{"formula": "amorphous Ge₇As₇Sb₂₃Te₆₃", "xc": "r2SCAN+rVV10", "remark": "a learned potential made the glass", "ion-clamped dielectric constant": 21.0, "ε(0)": 50.9}
{"formula": "amorphous La60Ta40 oxide", "xc": "r2SCAN+rVV10", "remark": "a learned potential made the glass", "ion-clamped dielectric constant": 4.11, "ε(0)": 22.7}
{"formula": "amorphous Si₀.₇B₀.₃O₁.₁₀₅N₀.₄₉₇", "xc": "r2SCAN+rVV10", "remark": "a learned potential made the glass", "ion-clamped dielectric constant": 2.62, "ε(0)": 4.72}
{"formula": "amorphous (Al₂O₃)₀.₃₄₂(CaO)₀.₆₅₈", "xc": "r2SCAN+rVV10", "remark": "a learned potential made the glass", "ion-clamped dielectric constant": 2.90, "ε(0)": 10.0}
{"formula": "amorphous 63.4SiO₂-36.6SrO (mol%)", "xc": "r2SCAN+rVV10", "remark": "a learned potential made the glass", "ion-clamped dielectric constant": 2.54, "ε(0)": 7.69}
{"formula": "amorphous (SiO₂)₀.₇₅₈(Al₂O₃)₀.₂₄₂", "xc": "r2SCAN+rVV10", "remark": "a learned potential made the glass", "ion-clamped dielectric constant": 2.26, "ε(0)": 4.85}
{"formula": "amorphous (ZnO)₀.₇₈₈(In₂O₃)₀.₁₅₂(Ga₂O₃)₀.₀₆₁", "xc": "r2SCAN+rVV10", "remark": "a learned potential made the glass", "ion-clamped dielectric constant": 4.32, "ε(0)": 13.1}
{"formula": "amorphous (ZrO₂)₀.₆₂₅(Bi₂O₃)₀.₂₅(TiO₂)₀.₁₂₅", "xc": "r2SCAN+rVV10", "remark": "a learned potential made the glass", "ion-clamped dielectric constant": 5.07, "ε(0)": 31.6}
{"formula": "amorphous Hf50Lu39Si11 oxynitride with 47% N", "xc": "r2SCAN+rVV10", "remark": "a learned potential made the glass", "ion-clamped dielectric constant": 5.25, "ε(0)": 21.4}
{"formula": "amorphous (HfO₂)₀.₇₈(ZrO₂)₀.₁₂₁(Lu₂O₃)₀.₀₅₅(Al₂O₃)₀.₀₄₄", "xc": "r2SCAN+rVV10", "remark": "a learned potential made the glass", "ion-clamped dielectric constant": 4.21, "ε(0)": 18.7}
{"formula": "amorphous Ge₁₇Se₅₅S₂₈", "xc": "r2SCAN+rVV10", "remark": "a learned potential made the glass", "ion-clamped dielectric constant": 5.72, "ε(0)": 7.04}
{"formula": "amorphous (ZnO)₀.₆₇₅(Ga₂O₃)₀.₃₂₅", "xc": "r2SCAN+rVV10", "remark": "a learned potential made the glass", "ion-clamped dielectric constant": 3.79, "ε(0)": 13.0}
{"formula": "amorphous Ge₃₁Sb₃₃S₃₆", "xc": "r2SCAN+rVV10", "remark": "a learned potential made the glass", "ion-clamped dielectric constant": 16.2, "ε(0)": 28.4}
{"formula": "amorphous (HfO₂)₀.₃₈(BaO)₀.₃₇(ZrO₂)₀.₂₅", "xc": "r2SCAN+rVV10", "remark": "a learned potential made the glass", "ion-clamped dielectric constant": 3.83, "ε(0)": 17.5}
{"formula": "amorphous (ZrO₂)₀.₄₈₄(ZnO)₀.₃₁₆(HfO₂)₀.₁₄₇(Ta₂O₅)₀.₀₅₃", "xc": "r2SCAN+rVV10", "remark": "a learned potential made the glass", "ion-clamped dielectric constant": 4.50, "ε(0)": 21.6}
{"formula": "amorphous (ZrO₂)₀.₃₆(SiO₂)₀.₃₅(HfO₂)₀.₂₃(TiO₂)₀.₀₆", "xc": "r2SCAN+rVV10", "remark": "a learned potential made the glass", "ion-clamped dielectric constant": 3.65, "ε(0)": 13.6}
{"formula": "amorphous Ga₂₈Ge₂₉Te₂₆Se₁₇", "xc": "r2SCAN+rVV10", "remark": "a learned potential made the glass", "ion-clamped dielectric constant": 12.9, "ε(0)": 20.1}
{"formula": "amorphous Si81B19 oxide", "xc": "r2SCAN+rVV10", "remark": "a learned potential made the glass; the cells have voids", "ion-clamped dielectric constant": 2.11, "ε(0)": 3.60}
{"formula": "amorphous B₂₇C₂₃N₁₉H₃₁ (at.%, 2.721 g/cm3)", "xc": "r2SCAN+rVV10", "remark": "a learned potential made the glass; the glass is under strong stress", "ion-clamped dielectric constant": 5.64, "ε(0)": 8.24}
{"formula": "amorphous (Al₂O₃)₀.₈(La₂O₃)₀.₂", "xc": "r2SCAN+rVV10", "remark": "a learned potential made the glass", "ion-clamped dielectric constant": 3.11, "ε(0)": 12.0}
{"formula": "amorphous (SnO₂)₀.₅₂(ZnO)₀.₄₈", "xc": "r2SCAN+rVV10", "remark": "a learned potential made the glass", "ion-clamped dielectric constant": 4.23, "ε(0)": 14.3}
{"formula": "amorphous La76Sc24 oxide", "xc": "r2SCAN+rVV10", "remark": "a learned potential made the glass", "ion-clamped dielectric constant": 4.38, "ε(0)": 26.6}
{"formula": "amorphous La₀.₆₃Al₀.₁₉Hf₀.₀₉Y₀.₀₉O₀.₉₀₆N₀.₄₂₆", "xc": "r2SCAN+rVV10", "remark": "a learned potential made the glass", "ion-clamped dielectric constant": 4.91, "ε(0)": 24.2}
{"formula": "amorphous (Al₂O₃)₀.₃₈₆(Y₂O₃)₀.₁₈₉(HfO₂)₀.₂₈₃(ZrO₂)₀.₁₄₂", "xc": "r2SCAN+rVV10", "remark": "a learned potential made the glass", "ion-clamped dielectric constant": 3.49, "ε(0)": 14.9}
{"formula": "amorphous LaAlON (21.9 at.% La, 20.2 at.% Al, 47.5 at.% O and 10.4 at.% N)", "xc": "r2SCAN+rVV10", "remark": "a learned potential made the glass", "ion-clamped dielectric constant": 3.96, "ε(0)": 18.5}
{"formula": "amorphous (SiO₂)₀.₆₅₆(GeO₂)₀.₃₁₈(P₂O₅)₀.₀₂₆", "xc": "r2SCAN+rVV10", "remark": "a learned potential made the glass; the cells have voids", "ion-clamped dielectric constant": 2.29, "ε(0)": 4.46}
{"formula": "amorphous (In₂O₃)₀.₄₂₉(SnO₂)₀.₄₂₉(ZnO)₀.₁₄₃", "xc": "r2SCAN+rVV10", "remark": "a learned potential made the glass", "ion-clamped dielectric constant": 4.44, "ε(0)": 17.0}
{"formula": "amorphous (Al₂O₃)₀.₆₅₃(SiO₂)₀.₂₆₄(TiO₂)₀.₀₈₃", "xc": "r2SCAN+rVV10", "remark": "a learned potential made the glass", "ion-clamped dielectric constant": 2.85, "ε(0)": 8.66}
{"formula": "amorphous Ge₂₈Se₁₆S₅₆", "xc": "r2SCAN+rVV10", "remark": "a learned potential made the glass", "ion-clamped dielectric constant": 4.50, "ε(0)": 5.96}
{"formula": "amorphous (Al₂O₃)₀.₃₇₉(CaO)₀.₃₅₉(SiO₂)₀.₂₆₂", "xc": "r2SCAN+rVV10", "remark": "a learned potential made the glass", "ion-clamped dielectric constant": 2.72, "ε(0)": 9.15}
{"formula": "amorphous Sb₅₀Se₂₅S₂₅ (at.%)", "xc": "r2SCAN+rVV10", "remark": "a learned potential made the glass", "ion-clamped dielectric constant": 12.4, "ε(0)": 35.4}